DFT results

Ce2FeO2S2 in C2/m by r2SCAN meta-GGA -> total magnetic moment 0.00 μB per formula unit
Ni6CoPd in Pmm2 by TPSS (remark: another spin order may be lower) -> total magnetic moment 6.03 μB per formula unit
CuF2 in Pbca by r2SCAN+rVV10 (remark: not the ground state) -> total magnetic moment 1.00 μB per formula unit
W11Ga6Te6S22 in P-6 by r2SCAN+rVV10 -> total magnetic moment 0.00 μB per formula unit
In8FeMn3Cu4O20 in P-6m2 by r2SCAN+U (remark: the magnetic order is undecided) -> total magnetic moment 7.00 μB per formula unit
Bi2O6C4 in P-1 by r2SCAN+rVV10 -> total magnetic moment 0.00 μB per formula unit
Li2V8Au3H7 in I4mm by DFT (PBEsol) -> total magnetic moment 0.00 μB per formula unit
MnNa2Ge2Se6 in I4/mcm by r2SCAN+D4 (remark: in its own antiferromagnetic order) -> total magnetic moment 0.00 μB per formula unit
Ni2Co15Gd2 in R-3m by PBE+U (remark: another spin order may be lower) -> total magnetic moment 8.9 μB per formula unit
TlAu3K2 in R-3m by DFT (PBE) -> total magnetic moment 0.00 μB per formula unit
Tl2V3Sc3C2 in P-4m2 by DFT (PBE) (remark: another spin order may be lower) -> total magnetic moment 2.97 μB per formula unit
wurtz-stannite SnCdLi2S4 by r2SCAN+rVV10 -> total magnetic moment 0.00 μB per formula unit
Ti4AlN3 in P63/mmc by r2SCAN meta-GGA -> total magnetic moment 0.00 μB per formula unit
Sb2SeS2 in P21 by r2SCAN meta-GGA -> total magnetic moment 0.00 μB per formula unit
Mo3LiSe3 in P-3 by r2SCAN+rVV10 -> total magnetic moment 0.00 μB per formula unit
Hf3Hg4B4 in P-3m1 by r2SCAN meta-GGA -> total magnetic moment 0.00 μB per formula unit
γ′-AlNi3 in Pm-3m by r2SCAN meta-GGA -> total magnetic moment 0.88 μB per formula unit
MoTiV2S8 in Pmm2 by r2SCAN+D3(BJ) (remark: another spin order may be lower) -> total magnetic moment 1.65 μB per formula unit
Ag2CaZrO4 in C2/m by DFT (PBE) -> total magnetic moment 0.00 μB per formula unit
Mn3Pt in Pm-3n by TM (remark: another spin order may be lower) -> total magnetic moment 7.12 μB per formula unit
double perovskite WFeSr2O6 by r2SCAN+U -> total magnetic moment 0.00 μB per formula unit
CsZnScS3 in Pnma by r2SCAN+rVV10 -> total magnetic moment 0.00 μB per formula unit
schreibersite (NiFe2P) by r2SCAN meta-GGA -> total magnetic moment 4.81 μB per formula unit
NiKO2 in Cmcm by r2SCAN meta-GGA (remark: the magnetic order is undecided) -> total magnetic moment 1.0 μB per formula unit